DFT results

At the r²SCAN level, NaCa2Al2(PO4)2(OH)F4·2H2O (P21/m) (temp. 300 K) shows a lattice thermal conductivity (a) of 3.1 W/(m K), a lattice thermal conductivity (b) of 2.5 W/(m K) and a lattice thermal conductivity (c) of 2.3 W/(m K).

According to r2SCAN+D3(BJ)-ATM, Cu2CdIn2Se5 (Cm) has a theoretical band gap of 0.00 eV.

According to PET-MAD-S 1.6 (machine-learned potential), NaCaClBr2 (Cmcm) has a bulk modulus of 22 GPa.

According to r²SCAN, Zr4Ir7Si6 (Im-3m) has a states at the Fermi level of 0.21 per eV per atom.

At the LDA level, Zn substituting for In (site 8 of 8) in Mg2In4Ga (P1) (1 in 16) (remark: doubtful: it includes the strain energy of another functional's geometry) shows a substitution energy of 0.40 eV.

At the r²SCAN level, HfMn6Ge6 (P6/mmm) shows a rms displacement along one axis at 0 K (Hf) of 0.031 Å, a rms displacement along one axis at 0 K (Mn) of 0.038 Å and a rms displacement along one axis at 0 K (Ge) of 0.039 Å.

According to r²SCAN, Co2GeAs (P21/c) has a volume of 12.9 Å³/atom.

At the r²SCAN level, Ni5Si3 (P63/mcm) shows a volume of 11.1 Å³/atom.

At the G0W0@r2SCAN, with spin-orbit coupling where it matters, at 300 K level, BaSrZrSnO6 (F-43m) shows a density-of-states mass of the electrons by G0W0 of 0.34 mₑ.

According to r²SCAN, Zr2PdAu (Pmc21) has a bulk modulus of 143 GPa.

According to SevenNet-l3i5 (machine-learned potential), Fe5CoNi4 (Cmmm) has a bulk modulus of 207 GPa.

According to r²SCAN, Sr2PtGeN (P21/m) has a quadrupole coupling size (N) of 1.12 MHz and a highest NQR line (N) of 0.910 MHz.

According to r²SCAN, NbCoIr2 (Cmcm) has an elastic constant (C44) of 118 GPa, an elastic constant (C55) of 131 GPa and an elastic constant (C66) of 137 GPa.

According to GGA-PBEsol, LaAuGa2 (R-3m) (+3% biaxial strain in the (0001) plane, other dimensions held) has a lowest optical phonon at the zone centre (negative if imaginary) of 64.70 cm⁻¹.

At the r2SCAN+rVV10 level, CHCl3 (trichloromethane) (Pnma) shows a distance to the next valence band of 0.00 eV.

According to r2SCAN+rVV10, Cs2MgPuBr6 (Fm-3m) has a site moments (Pu) of 5.52 μB.